1. hexagonal iron monoboride in P-6m2, #187: DFT-LDA cell volume (2 atoms) 15.58 Å³
2. triclinic Mg4TiN4 in P-1, #2: r²SCAN+rVV10 unit cell volume 212.4 Å³, number of atoms in the cell 18, volume per atom 11.80 Å³
3. CuIn3As2S2 in P-4m2: DFT (PBEsol) volume of the unit cell (Z = 1) 194.5 Å³
4. monoclinic AuIrF8 in P21, #4: DFT (PBE) volume of the unit cell (20 atoms) 398.8 Å³, volume per atom 19.94 Å³
5. orthorhombic GdCoAl4 in Cmcm, #63: DFT (PBEsol) cell volume V 405.5 Å³, number of formula units Z 4, volume per atom 16.90 Å³
6. monoclinic Cs7AuSn8I8O48 in C2, #5: r2SCAN meta-GGA conventional cell volume (Z = 2) 2628 Å³
7. rhombohedral diyttrium triselenide in R-3c, #167: HSE06 hybrid DFT volume of the conventional unit cell (hexagonal axes) 860.8 Å³, number of atoms in the cell 30, volume per atom 28.69 Å³
8. trigonal MgCd5Se4Te2 in P3m1, #156: PBEsol+D3 unit-cell volume 353.3 Å³, number of atoms in the cell 12
9. tetragonal LiCo2Si2 in I4/mmm, #139: r2SCAN meta-GGA volume of the unit cell 132.9 Å³, number of formula units Z 2, volume per atom 13.29 Å³
10. monoclinic Ta2Nb2Ru5Co in C2/m, #12: DFT (PBEsol) (remark: doubtful: it relaxed to a cell whose proportions differ from the given one's by over 8%) cell volume 295.5 Å³, number of atoms in the cell 20
11. trigonal Na2Re3O9 in P-3m1, #164: r2SCAN meta-GGA unit cell volume (Z = 1) 165.6 Å³
12. trigonal CaInAlGe2 in P3m1, #156: MACE-MPA-0 (machine-learned potential) volume of the conventional unit cell 119.1 Å³, number of formula units Z 1
13. CoAlF5 in Immm: HSE06 hybrid DFT conventional cell volume (14 atoms) 163.5 Å³
14. tetragonal MoAuAl in I4mm, #107: r²SCAN-L unit cell volume 95.37 Å³, number of formula units Z 2
15. rhombohedral ZrNiSi4 in R-3m, #166: r²SCAN+rVV10 volume of the unit cell (hexagonal axes, Z = 3) 279.5 Å³, volume per atom 15.53 Å³
16. tetragonal LaV2B2 in I4/mmm, #139: DFT-LDA unit cell volume (10 atoms) 145.1 Å³
17. cubic TiNiCuIn in F-43m, #216: r2SCAN meta-GGA volume of the conventional unit cell (16 atoms) 229.9 Å³
18. trigonal RbCsAg2Te2 in P-3m1, #164: r2SCAN meta-GGA volume of the conventional unit cell (6 atoms) 217.0 Å³
19. TiHfGe2 in P-6m2: DFT-LDA volume of the conventional unit cell 67.22 Å³, number of formula units Z 1
20. orthorhombic Sr3Au5 in Cmcm, #63: r2SCAN meta-GGA unit-cell volume 841.9 Å³, number of formula units Z 4
21. tetragonal SiGe in I-4m2, #119: DFT (PBEsol) unit-cell volume (4 atoms) 66.47 Å³
22. tetragonal B8AsP3Sb4 in I-4m2, #119: DFT (PBEsol) volume of the conventional unit cell (Z = 2) 472.0 Å³
23. Sc7NI12 in R-3: r²SCAN+rVV10 cell volume V (hexagonal axes) 1843 Å³, number of atoms in the cell 60
24. orthorhombic SnSi2Ge3 in Pmn21, #31: GFN1-xTB (tight binding) conventional cell volume (12 atoms) 294.3 Å³